We ran r2SCAN+rVV10 on the 121Sb Mössbauer spectrum of monoclinic MnSb2S4 (C2/m) and found that its mean isomer shift δ with respect to InSb is -6.34 mm/s.

We ran r2SCAN on the 121Sb Mössbauer effect in Ca$_{2}$MgPd$_{3}$Sb$_{4}$ (P$\bar{4}$m2, No. 115) and found that its mean isomer shift δ with respect to InSb is 0.35 mm/s.

When the 121Sb Mössbauer effect in Ca$_{2}$Ni$_{3}$PdSb$_{4}$ (P$\bar{4}$m2, No. 115) is calculated with r2SCAN, the mean isomer shift δ with respect to InSb is 0.92 mm/s.

When the 121Sb Mössbauer effect in Zr$_{2}$AuSb$_{3}$ (P$\bar{4}$m2, No. 115) is calculated with r2SCAN, the mean isomer shift δ with respect to InSb is 0.51 mm/s.

When the 121Sb Mössbauer spectrum of Hf2ZrPt4Sb4 (I-42m) is calculated with r2SCAN, the mean isomer shift δ with respect to InSb is 1.78 mm/s.

When the 121Sb Mössbauer spectrum of BiSb7 (Pm) is calculated with r2SCAN+rVV10, the mean isomer shift δ with respect to InSb is -2.59 mm/s.

When the 121Sb Mössbauer effect in TaSb$_{2}$ (C2/m, No. 12) is calculated with r2SCAN, the mean isomer shift δ with respect to InSb is 0.35 mm/s.

When the 121Sb Mössbauer effect in Ba$_{3}$InSb$_{3}$ (Pnma, No. 62) is calculated with r2SCAN+rVV10, the mean isomer shift δ with respect to InSb is 0.63 mm/s.

When the 121Sb Mössbauer effect in Sb$_{2}$TeS$_{2}$ (R3m, No. 160) is calculated with r2SCAN+rVV10, the mean isomer shift δ with respect to InSb is -7.27 mm/s.

We ran r2SCAN on the 121Sb Mössbauer effect in Ca$_{2}$Cu$_{4}$SnSb$_{3}$ (P$\bar{4}$m2, No. 115) and found that its mean isomer shift δ with respect to InSb is 1.18 mm/s.

When the 121Sb Mössbauer spectrum of ScCoSb (P-62m) is calculated with r2SCAN, the mean isomer shift δ with respect to InSb is 2.50 mm/s.